r2SCAN gives Li₂Pb₃PuS₆ [C2/m] an energy above hull (E_hull) of 22 meV per atom, a cohesive energy of the solid of 3.86 eV atom⁻¹, a volumetric mass density of 6.29 g/cc and an E_form (SOC) of -1.090 eV atom⁻¹.

r²SCAN+rVV10 gives CsCuIn₂Br₈ [R3̄] an energy above hull (E_hull) of 55 meV per atom, a cohesive energy of the solid of 2.89 eV atom⁻¹ and a volumetric mass density of 4.66 g/cc.

r²SCAN+rVV10 gives SbOF [Pnma] an energy above hull (E_hull) of 57 meV per atom, a cohesive energy of the solid of 4.06 eV atom⁻¹, a volumetric mass density of 6.03 g/cc and an E_form (SOC) of -1.873 eV atom⁻¹.

r2SCAN predicts that Pb3Si2B6O16 [P-1] has an energy above hull (E_hull) of 2 meV per atom, a cohesive energy of the solid of 6.16 eV atom⁻¹, a volumetric mass density of 5.63 g/cc and an E_form (SOC) of -2.402 eV atom⁻¹.

r2SCAN gives Ge₃O₄ [P4₂/mbc] an energy above hull (E_hull) of 100 meV per atom, a cohesive energy of the solid of 4.74 eV atom⁻¹ and a volumetric mass density of 5.13 g/cc.

r²SCAN+rVV10 gives OsOF₅ [Pna2₁] an energy above hull (E_hull) of 0.0 meV per atom, a cohesive energy of the solid of 4.05 eV atom⁻¹, a volumetric mass density of 5.49 g/cc and an E_form (SOC) of -1.779 eV atom⁻¹.

r²SCAN+rVV10 predicts that Rb2Ca2BiAs [P4mm] has an energy above hull (E_hull) of 14 meV per atom, a cohesive energy of the solid of 2.90 eV atom⁻¹, a volumetric mass density of 3.88 g/cc and an E_form (SOC) of -0.940 eV atom⁻¹.

r2SCAN gives RbO2 [Immm] an energy above hull (E_hull) of 0.0 meV per atom, a cohesive energy of the solid of 3.08 eV atom⁻¹ and a volumetric mass density of 3.31 g/cc. In experiments on RbO2 (I4/mmm), the density is 3.06 g/cm³.

r²SCAN+U+rVV10 gives Be₂MnBr₆ [Ibam] an energy above hull (E_hull) of 52 meV per atom and a volumetric mass density of 3.67 g/cc.

r2SCAN predicts that Cs2Sr(CO3)2 [R-3m] has an energy above hull (E_hull) of 13 meV per atom, a cohesive energy of the solid of 5.35 eV atom⁻¹ and a volumetric mass density of 4.10 g/cc.

r²SCAN+U gives SrCoF4 [Ama2] an energy above hull (E_hull) of 70 meV per atom and a volumetric mass density of 4.33 g/cc.

r²SCAN+rVV10 gives USCl₃ [Imma] an energy above hull (E_hull) of 143 meV per atom, a cohesive energy of the solid of 4.40 eV atom⁻¹, a volumetric mass density of 4.39 g/cc and an E_form (SOC) of -1.814 eV atom⁻¹.

r2SCAN predicts that CsInP₂O₇ [P2₁/c] has an energy above hull (E_hull) of 0.0 meV per atom, a cohesive energy of the solid of 5.09 eV atom⁻¹ and a volumetric mass density of 4.14 g/cc.

r²SCAN+U predicts that NaMgCrF₆ [P3̄1c] has an energy above hull (E_hull) of 7 meV per atom and a volumetric mass density of 3.18 g/cc.

r²SCAN+rVV10 gives LiInNpCl₆ [P3̄1c] an energy above hull (E_hull) of 121 meV per atom, a cohesive energy of the solid of 3.81 eV atom⁻¹, a volumetric mass density of 3.64 g/cc and an E_form (SOC) of -1.911 eV atom⁻¹.

r2SCAN predicts that LaAu₂O₄ [I4₁/a] has an energy above hull (E_hull) of 56 meV per atom, a cohesive energy of the solid of 4.64 eV atom⁻¹, a volumetric mass density of 10.04 g/cc and an E_form (SOC) of -1.493 eV atom⁻¹.